First-principles data

Calculations on montroydite (HgO) in Pnma with r2SCAN+D3(BJ) yield a lowest zone-centre optic mode frequency (negative when imaginary) of 36.29 1/cm.
Calculations on Ti4Ag3Hg in I4/mmm with r2SCAN yield a lowest zone-centre optic mode frequency (negative when imaginary) of 82.29 1/cm.
Calculations on Ni2Al in Cmc2_1 (at 5 GPa) with MACE-MPA-0 (machine-learned potential) yield a lowest zone-centre optic mode frequency (negative when imaginary) of 84.91 1/cm.
With PBEsol, we obtain for Sc6MoAs2 in P-62m a lowest zone-centre optic mode frequency (negative when imaginary) of 105.6 1/cm.
Calculations on KLi2BiS4 in I-42m with SevenNet-0 (machine-learned potential) yield a lowest zone-centre optic mode frequency (negative when imaginary) of 62.77 1/cm.
With PBEsol, we obtain for CsK4CuO2Se in P4/mmm (+1.5% uniaxial strain along [001]) a lowest zone-centre optic mode frequency (negative when imaginary) of 50.37 1/cm.
With r2SCAN, we obtain for Fe4AuGeC2 in P-6m2 a lowest zone-centre optic mode frequency (negative when imaginary) of 40.74 1/cm.
With r2SCAN+D3(BJ), we obtain for BiSb3STe5 in Pm (+2.4% uniaxial strain along [001], other dimensions held) a lowest zone-centre optic mode frequency (negative when imaginary) of 33.04 1/cm.